DFT results

Ag (Fm-3m)
functional: LAK
cell volume (4 atoms): 77.35 Å³

Ba1 In1 Rh2 (R-3m)
functional: LDA
cell volume (hexagonal axes): 293.4 Å³
number of formula units Z: 3

Cd1 Hg1 S2 (R3m)
functional: Stillinger-Weber (force field)
cell volume (hexagonal axes): 299.8 Å³
number of formula units Z: 3

Se5 Te3 Ti1 W3 (P3m1)
functional: LDA
cell volume: 259.3 Å³
number of atoms in the cell: 12

F6 N1 Nb1 O2 (C2/m)
functional: PET-OMAD-S+D3(BJ) (machine-learned potential)
cell volume (20 atoms): 296.3 Å³

SrAu2Sn2 (I4/mmm)
functional: r2SCAN
cell volume (10 atoms): 255.8 Å³
volume per atom: 25.58 Å³

SnGe2SiSe4S4 (P2)
functional: r2SCAN
cell volume: 323.1 Å³
number of formula units Z: 1

Al3 As4 Ga1 (I-42m)
functional: PBEsol
cell volume: 366.2 Å³
number of formula units Z: 2
volume per atom: 22.88 Å³

Ge1 Si1 W1 (Cm)
functional: PBEsol
cell volume: 339.5 Å³
number of formula units Z: 8
volume per atom: 14.15 Å³

NbMo3WAl (Cm)
functional: r2SCAN
cell volume: 191.6 Å³
number of formula units Z: 2
volume per atom: 15.97 Å³

Al2 Mo1 Ta2 W3 (Pm)
functional: optPBE-vdW
cell volume: 130.3 Å³
number of atoms in the cell: 8
volume per atom: 16.28 Å³

Ag1 Rb5 Se3 (P-62m)
functional: PET-OMat-S (machine-learned potential)
cell volume: 383.8 Å³
number of atoms in the cell: 9
volume per atom: 42.65 Å³

Al1 Ga3 In4 N8 (P-4)
functional: PBE
cell volume (16 atoms): 217.9 Å³

N1 Sc3 Zn1 (P63/m)
functional: PBEsol+U
cell volume: 170.8 Å³
number of atoms in the cell: 10

Al1 Ga1 N6 Sc4 (P4/nmm)
functional: PBEsol
cell volume: 253.2 Å³
number of formula units Z: 2

NaIn3As2Se2 (P-4m2)
functional: PET-MAD-S 1.6 (machine-learned potential)
cell volume (8 atoms): 236.0 Å³

ordered Bi2Se1.5S1.5 (Pmc21)
functional: r2SCAN+rVV10
cell volume: 532.8 Å³
number of atoms in the cell: 20
volume per atom: 26.64 Å³

MgZnSe2 (P3m1)
functional: PBE
cell volume: 302.8 Å³
number of formula units Z: 3
volume per atom: 25.23 Å³

Pd1 Si1 (Pm-3m)
functional: SCAN+rVV10
cell volume: 27.27 Å³
number of formula units Z: 1

Au6 O7 Si2 (C2/m)
functional: MACE-MPA-0 (machine-learned potential)
cell volume: 1370 Å³
number of atoms in the cell: 90

In2 S2 Se1 (Imm2)
functional: PET-OMAD-S (machine-learned potential)
cell volume: 266.5 Å³
number of atoms in the cell: 10
volume per atom: 26.65 Å³

KTl4In5Se10 (I4/mcm)
functional: r2SCAN+rVV10
cell volume (Z = 4): 2234 Å³

Ag1 Au1 Cu2 Dy4 Se6 Sr4 Te6 (Pm)
functional: r2SCAN+rVV10
cell volume (Z = 1): 653.5 Å³

alpha-MgCl2
functional: r2SCAN+rVV10
cell volume (hexagonal axes, Z = 3): 198.1 Å³

Ga1 O4 Os1 (I41md)
functional: r2SCAN
cell volume (24 atoms): 250.1 Å³

AlB2-type TaB2 (P6/mmm)
functional: rev-vdW-DF2
cell volume: 27.34 Å³
number of atoms in the cell: 3
volume per atom: 9.114 Å³

Br3 Cl2 In2 Tl3 (Cm)
functional: LDA
cell volume: 637.4 Å³
number of atoms in the cell: 20

Ge1 In1 P1 (P3m1)
functional: r2SCAN+D3(BJ)
cell volume: 147.0 Å³
number of formula units Z: 2

Ga1 N3 Sc2 (I4/mmm)
functional: r2SCAN
cell volume (12 atoms): 129.8 Å³

As1 F2 P1 Sr2 (Pm)
functional: r2SCAN
cell volume (Z = 1): 119.8 Å³

Cr1 O8 Sc1 V2 (C2/m)
functional: PBE+U
cell volume: 310.1 Å³
number of atoms in the cell: 24

Mg2GeBr6 (P-31m)
functional: r2SCAN+rVV10
cell volume (Z = 1): 247.6 Å³